HSE06@PBE run on lime (calcium oxide), (001) facet, 19.4 Å film finished: valence band maximum below the vacuum level = 5.34 eV
r²SCAN run on PtTh2N2 (P-3m1), (01-11) facet finished: valence band maximum below the vacuum level = 4.45 eV
HSE06@PBE run on WSeTe, two-dimensional (2D) nanosheet, two layers, turned 180°, Te over W (remark: doubtful) finished: valence band maximum below the vacuum level = 5.47 eV
r2SCAN+rVV10 run on CdH2O2 (P-3m1), sheet, 3 layers finished: valence band maximum below the vacuum level = 4.50 eV
r²SCAN run on Bi3SbTe6, two-dimensional (2D) nanosheet, -1.5% biaxial strain in its plane finished: valence band maximum below the vacuum level = 5.21 eV
HSE06@PBE run on MgZnO2 (R-3m), (11-20) facet, 7.5 Å film finished: valence band maximum below the vacuum level = 6.05 eV
r2SCAN+D4 run on wurtzite aluminum phosphide (P6_3mc), (10-10) facet, 6.7 Å film finished: valence band maximum below the vacuum level = 5.98 eV
GGA-PBE run on ScSbTe3, two-dimensional (2D) nanosheet finished: valence band maximum below the vacuum level = 5.08 eV
PBE+D3(BJ) run on PtSeTe, two-dimensional (2D) nanosheet, two layers, parallel, Te over Se (remark: doubtful) finished: valence band maximum below the vacuum level = 5.40 eV
LDA run on CaMgSi (Pnma), (001) surface, 12.4 Å film finished: valence band maximum below the vacuum level = 2.81 eV
GGA-PBEsol run on β-Ga2O3 (C2/m), (001) surface, 11.3 Å film finished: valence band maximum below the vacuum level = 6.83 eV
GGA-PBEsol run on PbCl2, sheet finished: valence band maximum below the vacuum level = 7.23 eV
r2SCAN+D4 run on HfNBr (hafnium nitride bromide) (Pmmn), (001) facet finished: valence band maximum below the vacuum level = 6.40 eV
GGA-PBEsol run on SrCaTi2O6 (I-42m), (100) facet, 5.4 Å film finished: valence band maximum below the vacuum level = 5.68 eV
revPBE+D3(BJ) run on Ca2Cl3Br (P-6m2), (11-20) surface, 7.1 Å film finished: valence band maximum below the vacuum level = 6.22 eV
WC run on Mg2Zn3S5 (R3m), (11-20) facet, 7.7 Å film finished: valence band maximum below the vacuum level = 6.21 eV
HSEsol run on BaAg2SnS4 (I222), (010) facet, 7.1 Å film finished: valence band maximum below the vacuum level = 6.44 eV
SCAN run on InGaSe2, two-dimensional (2D) nanosheet, -0.8% uniaxial strain in its plane, at right angles to a shortest lattice vector (remark: doubtful) finished: valence band maximum below the vacuum level = 6.08 eV
GGA-PBEsol run on MgS2 (R-3m), (11-20) facet, 5.9 Å film finished: valence band maximum below the vacuum level = 4.82 eV
r2SCAN+rVV10 run on Na3TaCl2F6 (P2_1), (001) facet finished: valence band maximum below the vacuum level = 8.63 eV
r2SCAN+rVV10 run on beta-copper(I) azide, (001) facet finished: valence band maximum below the vacuum level = 4.02 eV
r²SCAN run on SrSnS2 (P2_1/c), (010) facet, 5.8 Å film finished: valence band maximum below the vacuum level = 4.04 eV
revPBE run on Na2CdSnSe4 (C2/m), (010) facet, 4.0 Å film finished: valence band maximum below the vacuum level = 5.55 eV
GGA-PBEsol run on In2AlPSb2 (P3m1), (11-20) surface, 4.4 Å film finished: valence band maximum below the vacuum level = 5.20 eV
PBE+D3(BJ) run on CuPt-ordered Ga2AsSb (R3m), (11-20) facet, 4.2 Å film finished: valence band maximum below the vacuum level = 5.03 eV
r2SCAN+rVV10 run on demicheleite-(Cl) (bismuth sulfochloride), (101) facet finished: valence band maximum below the vacuum level = 6.42 eV
r2SCAN+D3(BJ) run on Ga2TeSe (P6_3mc), two-dimensional (2D) nanosheet, 3 layers (remark: doubtful) finished: valence band maximum below the vacuum level = 5.70 eV
GGA-PBE run on 2H-SiC (P63mc), (10-10) surface, 10.7 Å film, hydrogen-capped finished: valence band maximum below the vacuum level = 4.95 eV
r²SCAN run on La2SF4 (R-3m), (10-11) facet finished: valence band maximum below the vacuum level = 5.94 eV
r2SCAN+D3(BJ) run on ZrPtS2Se2 (Pm), sheet, 2 layers (remark: doubtful) finished: valence band maximum below the vacuum level = 5.74 eV
RPBE run on SrCdSbF (P4/nmm), (100) facet, 4.4 Å film finished: valence band maximum below the vacuum level = 3.43 eV
r²SCAN run on WMoTe4, two-dimensional (2D) nanosheet finished: valence band maximum below the vacuum level = 4.97 eV